DFT results

With r2SCAN+U, we obtain for monoclinic NiMnP₂O₇ [C2] (at 300 kelvin) a phonon thermal conductivity along the a axis of 1.5 W/m·K.
Calculations on triclinic Na₂Mg(SeO₄)₂·2H₂O [P-1] (at 300 kelvin) with r2SCAN yield a lattice heat conductivity of 1.9 W/m·K, a κL (isotopically pure) of 1.9 W/m·K, a phonon thermal conductivity for a grain size of 100 nm of 1.7 W/m·K, a lattice thermal diffusivity of 0.76 mm²/s and a volumetric heat capacity at constant volume of 2.47 MJ/(m³ K).
With r2SCAN, we obtain for tetragonal La₂NHTe [I-4m2] (at 300 kelvin) a lattice heat conductivity of 5.5 W/m·K, a κL (isotopically pure) of 5.6 W/m·K, a phonon thermal conductivity for a grain size of 100 nm of 4.0 W/m·K, a lattice thermal diffusivity of 3.7 mm²/s, a volumetric heat capacity at constant volume of 1.47 MJ/(m³ K) and a heat-capacity-weighted anharmonic linewidth-to-frequency ratio in percent of 1.5.
Calculations on tetragonal CeOs₄B₄ (cerium osmium boride) [P4₂/n] (at 300 kelvin) with r2SCAN yield a phonon thermal conductivity along the a axis of 12 W/m·K, a κ_lat (b axis) of 12 W/m·K and a κL,c of 24 W/m·K.
With r2SCAN+rVV10, we obtain for Sc2SnTe4 [C2/m] (at 300 K) a phonon thermal conductivity along the a axis of 1.1 W/m·K, a κ_lat (b axis) of 1.8 W/m·K and a κL,c of 1.3 W/m·K.
Calculations on rhombohedral Cu₃TaTeS₃ [R3m] (at 300 kelvin) with r2SCAN yield a phonon thermal conductivity along the a axis of 4.3 W/m·K, a κ_lat (b axis) of 4.3 W/m·K and a κL,c of 4.5 W/m·K.
Calculations on Ba2CoWO6 [Fm-3m] (at 600 K) with r2SCAN+U yield a lattice heat conductivity of 3.0 W/m·K, a κL (isotopically pure) of 3.0 W/m·K, a phonon thermal conductivity for a grain size of 100 nm of 2.5 W/m·K, a lattice thermal diffusivity of 1.0 mm²/s, a volumetric heat capacity at constant volume of 2.91 MJ/(m³ K) and a heat-capacity-weighted anharmonic linewidth-to-frequency ratio in percent of 3.9.
Calculations on Sr3Al2WO9 [P-3m1] (at 600 K) with r2SCAN yield a lattice heat conductivity of 4.5 W/m·K, a κL (isotopically pure) of 4.5 W/m·K, a phonon thermal conductivity for a grain size of 100 nm of 3.9 W/m·K, a lattice thermal diffusivity of 1.3 mm²/s, a volumetric heat capacity at constant volume of 3.37 MJ/(m³ K) and a heat-capacity-weighted anharmonic linewidth-to-frequency ratio in percent of 4.2.
Calculations on SrGa2B2O7 [Cmcm] (at 300 K) with r2SCAN yield a lattice heat conductivity of 2.6 W/m·K, a κL (isotopically pure) of 2.6 W/m·K, a phonon thermal conductivity for a grain size of 100 nm of 2.1 W/m·K, a lattice thermal diffusivity of 1.1 mm²/s and a volumetric heat capacity at constant volume of 2.33 MJ/(m³ K).
Calculations on D019 Ti₃Al (at 600 kelvin) with r2SCAN (remark: metallic, and in good metals electrons carry most of the heat; by r2SCAN, their part is 14 W/(m K) at 300 K; the lattice part leaves out scattering by electrons, so may be too high) yield a lattice heat conductivity of 8.5 W/m·K, a κL (isotopically pure) of 8.8 W/m·K, a phonon thermal conductivity for a grain size of 100 nm of 6.8 W/m·K, a lattice thermal diffusivity of 3.5 mm²/s, a volumetric heat capacity at constant volume of 2.43 MJ/(m³ K) and a heat-capacity-weighted anharmonic linewidth-to-frequency ratio in percent of 1.3.
Calculations on SrCaTe2 [R-3m] (at 300 K) with r2SCAN+rVV10 yield a phonon thermal conductivity along the a axis of 6.6 W/m·K, a κ_lat (b axis) of 6.6 W/m·K and a κL,c of 7.1 W/m·K.
Calculations on Cu4TiSe4 [I-42m] (at 300 K) with r2SCAN yield a phonon thermal conductivity along the a axis of 3.4 W/m·K, a κ_lat (b axis) of 3.4 W/m·K and a κL,c of 3.1 W/m·K.
Calculations on triclinic GaAl₃O₆ (gallium aluminum oxide) [P-1] (at 600 kelvin) with r2SCAN yield a phonon thermal conductivity along the a axis of 9.7 W/m·K, a κ_lat (b axis) of 12 W/m·K and a κL,c of 8.7 W/m·K.
With r2SCAN, we obtain for LaCuTeS [P21/c] (at 300 K) a lattice heat conductivity of 1.8 W/m·K, a κL (isotopically pure) of 1.8 W/m·K, a phonon thermal conductivity for a grain size of 100 nm of 1.3 W/m·K, a lattice thermal diffusivity of 1.1 mm²/s, a volumetric heat capacity at constant volume of 1.67 MJ/(m³ K) and a heat-capacity-weighted anharmonic linewidth-to-frequency ratio in percent of 2.3.
Calculations on monoclinic SrGeV₂O₈ [C2/c] (at 600 kelvin) with r2SCAN yield a phonon thermal conductivity along the a axis of 1.5 W/m·K, a κ_lat (b axis) of 2.4 W/m·K and a κL,c of 1.6 W/m·K.
With r2SCAN, we obtain for monoclinic AgCrTeO₆ [Cc] (at 300 kelvin) a phonon thermal conductivity along the a axis of 7.5 W/m·K, a κ_lat (b axis) of 7.1 W/m·K and a κL,c of 3.1 W/m·K.